Calculated properties

Task: estimate the DFT (r2SCAN) result for YCdPb in P-62m.
Answer: cell volume 239.6 Å³ and number of formula units Z 3

Task: estimate the DFT (r2SCAN) result for Ac2Al9 in I4/mmm.
Answer: cell volume 1467 Å³ and number of atoms in the cell 66

Q: What does DFT (r2SCAN) give for FeAuSi2 in P4/mmm?
A: The cell volume is 53.72 Å³ and the number of formula units Z is 1.

Task: estimate the DFT (r2SCAN) result for MgY3N in Pm-3m.
Answer: cell volume (Z = 1) 116.2 Å³

Task: estimate the r²SCAN+D3(BJ) result for Cs2SbOF5 in I4mm.
Answer: cell volume 382.3 Å³ and number of atoms in the cell 18

Q: What does DFT-LDA give for TiNbAl6 in C2/m?
A: The cell volume (16 atoms) is 244.6 Å³.

Task: estimate the DFT (r2SCAN) result for KSrP in R-3m.
Answer: cell volume (hexagonal axes) 619.1 Å³ and number of atoms in the cell 18

Task: estimate the DFT (PBEsol) result for VTaSi in P4/nmm.
Answer: cell volume 91.25 Å³ and number of formula units Z 2